Simulation summary

V3Co4Ga [P4/mmm] / r2SCAN / ΔE_hull 26 meV/atom / cohesive energy of the solid 4.68 eV atom⁻¹ / DOS at E_F 0.46 per eV per atom / bare Sommerfeld coefficient 8.72 mJ/(mol K²) / density ρ 8.00 g/cm3
PdPt14Al [Amm2] / r2SCAN / ΔE_hull 45 meV/atom / cohesive energy of the solid 5.61 eV atom⁻¹ / DOS at E_F 1.53 per eV per atom / bare Sommerfeld coefficient 57.6 mJ/(mol K²) / density ρ 19.58 g/cm3 / DFT+SOC formation energy -0.151 eV atom⁻¹
BaPd2Zn9 [I41/amd] / r2SCAN / ΔE_hull 16 meV/atom / cohesive energy of the solid 2.31 eV atom⁻¹ / DOS at E_F 0.52 per eV per atom / bare Sommerfeld coefficient 14.6 mJ/(mol K²) / density ρ 7.73 g/cm3
Ca3RhAg2 [Cmmm] / r2SCAN / ΔE_hull 34 meV/atom / cohesive energy of the solid 3.21 eV atom⁻¹ / DOS at E_F 0.41 per eV per atom / bare Sommerfeld coefficient 5.82 mJ/(mol K²) / density ρ 5.25 g/cm3
Li5Ca7Sn11 [Cmcm] / r2SCAN / ΔE_hull 37 meV/atom / cohesive energy of the solid 3.10 eV atom⁻¹ / DOS at E_F 0.29 per eV per atom / bare Sommerfeld coefficient 15.9 mJ/(mol K²) / density ρ 4.27 g/cm3 / DFT+SOC formation energy -0.571 eV atom⁻¹
NaZn5 [P6/mmm] / r2SCAN / ΔE_hull 33 meV/atom / cohesive energy of the solid 1.47 eV atom⁻¹ / DOS at E_F 0.24 per eV per atom / bare Sommerfeld coefficient 3.42 mJ/(mol K²) / density ρ 5.82 g/cm3
Y3PtIn3Si2 [P-62m] / r2SCAN / ΔE_hull 80 meV/atom / cohesive energy of the solid 4.64 eV atom⁻¹ / DOS at E_F 0.48 per eV per atom / bare Sommerfeld coefficient 10.08 mJ/(mol K²) / density ρ 7.34 g/cm3 / DFT+SOC formation energy -0.796 eV atom⁻¹
ZrWSi [Pnma] / r2SCAN / ΔE_hull 0.0 meV/atom / cohesive energy of the solid 6.79 eV atom⁻¹ / DOS at E_F 0.36 per eV per atom / bare Sommerfeld coefficient 2.58 mJ/(mol K²) / density ρ 9.97 g/cm3 / DFT+SOC formation energy -0.673 eV atom⁻¹
Y2MnNi3Ga4 [P-4m2] / r2SCAN / ΔE_hull 64 meV/atom / cohesive energy of the solid 4.24 eV atom⁻¹ / DOS at E_F 0.61 per eV per atom / bare Sommerfeld coefficient 14.5 mJ/(mol K²) / density ρ 6.90 g/cm3
Cu3InSe4 [I-42m] / r2SCAN / ΔE_hull 2 meV/atom / cohesive energy of the solid 3.41 eV atom⁻¹ / DOS at E_F 0.72 per eV per atom / bare Sommerfeld coefficient 13.60 mJ/(mol K²) / density ρ 5.80 g/cm3
Sc6Cu5Ga [Cmmm] / r2SCAN / ΔE_hull 2 meV/atom / cohesive energy of the solid 4.22 eV atom⁻¹ / DOS at E_F 0.61 per eV per atom / bare Sommerfeld coefficient 17.2 mJ/(mol K²) / density ρ 5.27 g/cm3
Rb3Ag2HgF9 [P-3m1] / r2SCAN / ΔE_hull 13 meV/atom / cohesive energy of the solid 3.18 eV atom⁻¹ / DOS at E_F 0.09 per eV per atom / bare Sommerfeld coefficient 3.3 mJ/(mol K²) / density ρ 5.42 g/cm3 / DFT+SOC formation energy -2.088 eV atom⁻¹
Pd5Au6In [Cmmm] / r2SCAN / ΔE_hull 40 meV/atom / cohesive energy of the solid 3.82 eV atom⁻¹ / DOS at E_F 0.39 per eV per atom / bare Sommerfeld coefficient 10.9 mJ/(mol K²) / density ρ 15.28 g/cm3 / DFT+SOC formation energy -0.206 eV atom⁻¹
MgAg14Sb [Amm2] / r2SCAN / ΔE_hull 46 meV/atom / cohesive energy of the solid 2.79 eV atom⁻¹ / DOS at E_F 0.25 per eV per atom / bare Sommerfeld coefficient 9.3 mJ/(mol K²) / density ρ 9.61 g/cm3 / DFT+SOC formation energy -0.008 eV atom⁻¹
La12Ni6In [Im-3] / r2SCAN / ΔE_hull 0.0 meV/atom / cohesive energy of the solid 4.37 eV atom⁻¹ / DOS at E_F 0.98 per eV per atom / bare Sommerfeld coefficient 43.9 mJ/(mol K²) / density ρ 6.63 g/cm3
Pd2InSb [P2_1/c] / r2SCAN / ΔE_hull 6 meV/atom / cohesive energy of the solid 3.79 eV atom⁻¹ / DOS at E_F 0.25 per eV per atom / bare Sommerfeld coefficient 2.36 mJ/(mol K²) / density ρ 9.53 g/cm3 / DFT+SOC formation energy -0.500 eV atom⁻¹
Y3Co3Ni [Cmcm] / r2SCAN / ΔE_hull 66 meV/atom / cohesive energy of the solid 4.59 eV atom⁻¹ / DOS at E_F 0.69 per eV per atom / bare Sommerfeld coefficient 11.34 mJ/(mol K²) / density ρ 6.44 g/cm3
MnIr3 [Pmm2] / r2SCAN / ΔE_hull 37 meV/atom / cohesive energy of the solid 6.37 eV atom⁻¹ / DOS at E_F 0.70 per eV per atom / bare Sommerfeld coefficient 6.56 mJ/(mol K²) / density ρ 18.73 g/cm3 / DFT+SOC formation energy -0.217 eV atom⁻¹
Cu2Si [I41/amd] / r2SCAN / ΔE_hull 105 meV/atom / cohesive energy of the solid 4.11 eV atom⁻¹ / DOS at E_F 0.25 per eV per atom / bare Sommerfeld coefficient 1.77 mJ/(mol K²) / density ρ 7.22 g/cm3
Sr8CuAg2 [Cm] / r2SCAN / ΔE_hull 95 meV/atom / cohesive energy of the solid 2.21 eV atom⁻¹ / DOS at E_F 0.73 per eV per atom / bare Sommerfeld coefficient 18.8 mJ/(mol K²) / density ρ 3.51 g/cm3
NbMnRuIr [F-43m] / r2SCAN / ΔE_hull 0.0 meV/atom / cohesive energy of the solid 6.24 eV atom⁻¹ / DOS at E_F 0.16 per eV per atom / bare Sommerfeld coefficient 1.48 mJ/(mol K²) / density ρ 12.17 g/cm3 / DFT+SOC formation energy -0.466 eV atom⁻¹
La6Cu6O17 [P312] / r2SCAN / ΔE_hull 81 meV/atom / cohesive energy of the solid 5.52 eV atom⁻¹ / DOS at E_F 0.14 per eV per atom / bare Sommerfeld coefficient 9.9 mJ/(mol K²) / density ρ 6.10 g/cm3
Rh3Si [Pnma] / r2SCAN / ΔE_hull 33 meV/atom / cohesive energy of the solid 5.78 eV atom⁻¹ / DOS at E_F 0.53 per eV per atom / bare Sommerfeld coefficient 4.96 mJ/(mol K²) / density ρ 10.48 g/cm3
LaMg5Sn2 [Immm] / r2SCAN / ΔE_hull 77 meV/atom / cohesive energy of the solid 2.68 eV atom⁻¹ / DOS at E_F 0.38 per eV per atom / bare Sommerfeld coefficient 7.12 mJ/(mol K²) / density ρ 4.01 g/cm3 / DFT+SOC formation energy -0.304 eV atom⁻¹